Computed values

fcc Al
functional: DFT-PBEsol
remark: doubtful
conventional cell volume: 64.74 Å³
number of atoms in the cell: 4

monoclinic InGaNAs (Cm, monoclinic)
functional: DFT (r2SCAN)
conventional cell volume (Z = 4): 301.8 Å³

monoclinic LiMnScF7 (Cc, monoclinic)
functional: r2SCAN+U
conventional cell volume: 474.4 Å³
number of formula units Z: 4

orthorhombic K2PH2 (Imm2, orthorhombic)
functional: DFT-PBEsol
conventional cell volume: 468.2 Å³
number of atoms in the cell: 20
volume per atom: 23.41 Å³

orthorhombic Al2W3O12
functional: HSEsol
conventional cell volume: 1037 Å³
number of formula units Z: 4
volume per atom: 15.25 Å³

SnTi3O8 (P3m1)
functional: rigid-ion Morse (force field)
conventional cell volume: 295.4 Å³
number of atoms in the cell: 12

Ca8SnGeP2 (I4/mmm)
functional: MS-PBEl
conventional cell volume: 737.3 Å³
number of atoms in the cell: 24

trigonal In3AlAs2P2 (P3m1, trigonal)
functional: hybrid DFT (HSE06)
conventional cell volume: 205.1 Å³
number of formula units Z: 1

trigonal Ba2Tl3Al (P3m1, trigonal)
functional: DFT (r2SCAN)
conventional cell volume (Z = 1): 198.4 Å³
volume per atom: 33.07 Å³

monoclinic ZrVSe4 (P21, monoclinic)
functional: DFT-PBEsol
conventional cell volume (Z = 2): 237.9 Å³

tetragonal PrBi2O4Br (P4/mmm, tetragonal)
functional: DFT (r2SCAN)
conventional cell volume: 147.0 Å³
number of atoms in the cell: 8
volume per atom: 18.37 Å³

monoclinic MoO(OH) (P21, monoclinic)
functional: hybrid DFT (HSE06)
conventional cell volume (16 atoms): 141.1 Å³

hexagonal Na2Se2 (P63/mmc, hexagonal)
functional: r2SCAN+rVV10
conventional cell volume (8 atoms): 197.7 Å³

tetragonal BaZn2AlGe (I4mm, tetragonal)
functional: DFT (r2SCAN)
conventional cell volume (10 atoms): 219.9 Å³
volume per atom: 21.99 Å³

Y3Pd2 (R-3)
functional: DFT (r2SCAN)
conventional cell volume (hexagonal axes): 1104 Å³
number of formula units Z: 9

δ-TaN (Fm-3m)
functional: PET-OMATPES (a learned potential that was trained on r2SCAN), at its own relaxed structure and not DFT's
conventional cell volume: 85.44 Å³
number of formula units Z: 4

orthorhombic BaBe2S3 (Cmcm, orthorhombic)
functional: r2SCAN+rVV10
conventional cell volume: 474.0 Å³
number of formula units Z: 4

As4Te3S3 (Cm)
functional: r2SCAN+rVV10
conventional cell volume (20 atoms): 512.6 Å³

orthorhombic Ag4AuF5 (Immm, orthorhombic)
functional: DFT (r2SCAN)
conventional cell volume: 312.2 Å³
number of formula units Z: 2

orthorhombic Ge2SiC (Pmm2, orthorhombic)
functional: PET-MAD-S 1.6 (machine-learned potential)
conventional cell volume: 133.9 Å³
number of formula units Z: 2
volume per atom: 16.73 Å³

ZrIr2Zn (Fm-3m)
functional: DFT-PBEsol
conventional cell volume: 246.2 Å³
number of atoms in the cell: 16

trigonal ZrNb3C2N2 (P3m1, trigonal)
functional: DFT-PBEsol
conventional cell volume (Z = 1): 90.71 Å³
volume per atom: 11.34 Å³

Sr2CuO3 (Immm)
functional: DFT (r2SCAN)
conventional cell volume (Z = 2): 173.6 Å³
volume per atom: 14.47 Å³

orthorhombic TiAuAl (Immm, orthorhombic)
functional: EAM (force field)
conventional cell volume: 215.7 Å³
number of formula units Z: 4
volume per atom: 17.97 Å³